{"compound": "CuNiInF6", "space_group": "P-31c, No. 163", "method": "r2SCAN+U", "mean Bader charge on copper atoms [e]": 0.91, "mean Bader charge on nickel atoms [e]": 1.46, "mean Bader charge on indium atoms [e]": 2.16, "mean Bader charge on fluorine atoms [e]": -0.75}
{"compound": "AgTcCl4", "space_group": "P-1, No. 2", "method": "r2SCAN+rVV10", "mean Bader charge on silver atoms [e]": 0.67, "mean Bader charge on technetium atoms [e]": 1.28, "mean Bader charge on chlorine atoms [e]": -0.49}
{"compound": "Mg(HF2)2", "space_group": "Fddd, No. 70", "method": "r2SCAN meta-GGA", "mean Bader charge on magnesium atoms [e]": 1.82, "mean Bader charge on hydrogen atoms [e]": 0.74, "mean Bader charge on fluorine atoms [e]": -0.83}
{"compound": "La6Co3Cu", "space_group": "P2_1/m, No. 11", "method": "r2SCAN meta-GGA", "mean Bader charge on lanthanum atoms [e]": 0.96, "mean Bader charge on cobalt atoms [e]": -1.50, "mean Bader charge on copper atoms [e]": -1.23}
{"compound": "Tl3Al2(PO4)3", "space_group": "Pnma", "method": "r2SCAN meta-GGA", "mean Bader charge on thallium atoms [e]": 0.82, "mean Bader charge on aluminum atoms [e]": 2.61, "mean Bader charge on phosphorus atoms [e]": 3.89, "mean Bader charge on oxygen atoms [e]": -1.61}
{"compound": "C13H18N2O4", "space_group": "P-1, No. 2", "method": "r2SCAN+rVV10", "mean Bader charge on carbon atoms [e]": 0.32, "mean Bader charge on hydrogen atoms [e]": 0.06, "mean Bader charge on oxygen atoms [e]": -1.20, "mean Bader charge on nitrogen atoms [e]": -0.24}
{"compound": "EuMg2Bi2", "space_group": "P-3m1, No. 164", "method": "r2SCAN+rVV10", "mean Bader charge on europium atoms [e]": 1.32, "mean Bader charge on magnesium atoms [e]": 1.52, "mean Bader charge on bismuth atoms [e]": -2.18}
{"compound": "Ag4Ga3Al", "space_group": "C2/m, No. 12", "method": "r2SCAN meta-GGA", "mean Bader charge on silver atoms [e]": -0.28, "mean Bader charge on gallium atoms [e]": 0.07, "mean Bader charge on aluminum atoms [e]": 0.92}
{"compound": "Rb2NaNbOF5", "space_group": "I4mm, No. 107", "method": "r2SCAN meta-GGA", "mean Bader charge on rubidium atoms [e]": 0.90, "mean Bader charge on sodium atoms [e]": 0.90, "mean Bader charge on niobium atoms [e]": 2.52, "mean Bader charge on oxygen atoms [e]": -1.15, "mean Bader charge on fluorine atoms [e]": -0.81}
{"compound": "K3Mn2O8", "space_group": "R-3m, No. 166", "method": "r2SCAN+U", "mean Bader charge on potassium atoms [e]": 0.89, "mean Bader charge on manganese atoms [e]": 2.04, "mean Bader charge on oxygen atoms [e]": -0.84}
{"compound": "C21H15BrOS", "space_group": "P-1, No. 2", "method": "r2SCAN+rVV10", "mean Bader charge on carbon atoms [e]": 0.01, "mean Bader charge on hydrogen atoms [e]": 0.06, "mean Bader charge on oxygen atoms [e]": -1.16, "mean Bader charge on sulfur atoms [e]": 0.09, "mean Bader charge on bromine atoms [e]": -0.11}
{"compound": "WNi6Sb", "space_group": "Pmm2", "method": "r2SCAN meta-GGA", "mean Bader charge on tungsten atoms [e]": 0.79, "mean Bader charge on nickel atoms [e]": -0.19, "mean Bader charge on antimony atoms [e]": 0.38}
{"compound": "BiMgF5", "space_group": "C2/c, No. 15", "method": "r2SCAN meta-GGA", "mean Bader charge on bismuth atoms [e]": 2.30, "mean Bader charge on magnesium atoms [e]": 1.80, "mean Bader charge on fluorine atoms [e]": -0.82}
{"compound": "ThCr4Al8", "space_group": "I4/mmm, No. 139", "method": "r2SCAN meta-GGA", "mean Bader charge on thorium atoms [e]": 1.45, "mean Bader charge on chromium atoms [e]": -0.45, "mean Bader charge on aluminum atoms [e]": 0.04}
{"compound": "K2TiTe2S", "space_group": "C2/c, No. 15", "method": "r2SCAN+rVV10", "mean Bader charge on potassium atoms [e]": 0.81, "mean Bader charge on titanium atoms [e]": 1.61, "mean Bader charge on tellurium atoms [e]": -1.05, "mean Bader charge on sulfur atoms [e]": -1.13}
{"compound": "La2Rh4SbAs3", "space_group": "P-4m2", "method": "r2SCAN meta-GGA", "mean Bader charge on lanthanum atoms [e]": 1.59, "mean Bader charge on rhodium atoms [e]": -0.58, "mean Bader charge on antimony atoms [e]": 0.23, "mean Bader charge on arsenic atoms [e]": -0.36}
{"compound": "GdFe(CN)6·4H2O", "space_group": "Cmcm, No. 63", "method": "r2SCAN+rVV10", "mean Bader charge on gadolinium atoms [e]": 2.31, "mean Bader charge on iron atoms [e]": 1.22, "mean Bader charge on carbon atoms [e]": 0.88, "mean Bader charge on oxygen atoms [e]": -1.24, "mean Bader charge on nitrogen atoms [e]": -1.48, "mean Bader charge on hydrogen atoms [e]": 0.63}
{"compound": "LiRuO2", "space_group": "Pnnm, No. 58", "method": "r2SCAN meta-GGA", "mean Bader charge on lithium atoms [e]": 0.89, "mean Bader charge on ruthenium atoms [e]": 1.42, "mean Bader charge on oxygen atoms [e]": -1.16}
{"compound": "SrFeRhO6", "space_group": "P312, No. 149", "method": "r2SCAN+U", "mean Bader charge on strontium atoms [e]": 1.71, "mean Bader charge on iron atoms [e]": 2.00, "mean Bader charge on rhodium atoms [e]": 1.87, "mean Bader charge on oxygen atoms [e]": -0.93}
{"compound": "AgMnTe2", "space_group": "Ibam", "method": "r2SCAN+rVV10", "mean Bader charge on silver atoms [e]": 0.08, "mean Bader charge on manganese atoms [e]": 0.86, "mean Bader charge on tellurium atoms [e]": -0.47}
{"compound": "Sc3Al5", "space_group": "Pnma", "method": "r2SCAN meta-GGA", "mean Bader charge on scandium atoms [e]": 1.35, "mean Bader charge on aluminum atoms [e]": -0.81}
{"compound": "Sr2B2O5", "space_group": "P-1", "method": "r2SCAN meta-GGA", "mean Bader charge on strontium atoms [e]": 1.66, "mean Bader charge on boron atoms [e]": 2.40, "mean Bader charge on oxygen atoms [e]": -1.62}
{"compound": "SrLa3Ir", "space_group": "Imma, No. 74", "method": "r2SCAN meta-GGA", "mean Bader charge on strontium atoms [e]": 0.94, "mean Bader charge on lanthanum atoms [e]": 0.51, "mean Bader charge on iridium atoms [e]": -2.48}
{"compound": "La11Zn4Al9", "space_group": "Cmmm, No. 65", "method": "r2SCAN meta-GGA", "mean Bader charge on lanthanum atoms [e]": 1.10, "mean Bader charge on zinc atoms [e]": -1.02, "mean Bader charge on aluminum atoms [e]": -0.88}
{"compound": "KDy2Cl7", "space_group": "P21/c", "method": "r2SCAN+rVV10", "mean Bader charge on potassium atoms [e]": 0.89, "mean Bader charge on dysprosium atoms [e]": 2.13, "mean Bader charge on chlorine atoms [e]": -0.73}
{"compound": "SrTe2O6", "space_group": "P312, No. 149", "method": "r2SCAN meta-GGA", "mean Bader charge on strontium atoms [e]": 1.71, "mean Bader charge on tellurium atoms [e]": 2.88, "mean Bader charge on oxygen atoms [e]": -1.24}
{"compound": "VO(SO4)·6H2O", "space_group": "P-1, No. 2", "method": "r2SCAN+U+rVV10", "mean Bader charge on vanadium atoms [e]": 2.19, "mean Bader charge on hydrogen atoms [e]": 0.65, "mean Bader charge on sulfur atoms [e]": 4.08, "mean Bader charge on oxygen atoms [e]": -1.28}
{"compound": "SrGa2UCl8", "space_group": "P2/m", "method": "r2SCAN+rVV10", "mean Bader charge on strontium atoms [e]": 1.65, "mean Bader charge on gallium atoms [e]": 0.77, "mean Bader charge on uranium atoms [e]": 2.39, "mean Bader charge on chlorine atoms [e]": -0.70}
{"compound": "C6H20I4N2O2Pb", "space_group": "P2_1/c, No. 14", "method": "r2SCAN+rVV10", "mean Bader charge on nitrogen atoms [e]": -1.13, "mean Bader charge on hydrogen atoms [e]": 0.23, "mean Bader charge on lead atoms [e]": 1.02, "mean Bader charge on carbon atoms [e]": 0.26, "mean Bader charge on oxygen atoms [e]": -1.18, "mean Bader charge on iodine atoms [e]": -0.62}
{"compound": "GeV4S8", "space_group": "I-4m2, No. 119", "method": "r2SCAN meta-GGA", "mean Bader charge on germanium atoms [e]": 1.36, "mean Bader charge on vanadium atoms [e]": 1.48, "mean Bader charge on sulfur atoms [e]": -0.91}
{"compound": "Na3Tl3VI8", "space_group": "R-3m, No. 166", "method": "r2SCAN+U+rVV10", "mean Bader charge on sodium atoms [e]": 0.86, "mean Bader charge on thallium atoms [e]": 0.60, "mean Bader charge on vanadium atoms [e]": 1.25, "mean Bader charge on iodine atoms [e]": -0.70}
{"compound": "Sr2RhZn5", "space_group": "I4mm, No. 107", "method": "r2SCAN meta-GGA", "mean Bader charge on strontium atoms [e]": 1.34, "mean Bader charge on rhodium atoms [e]": -1.23, "mean Bader charge on zinc atoms [e]": -0.29}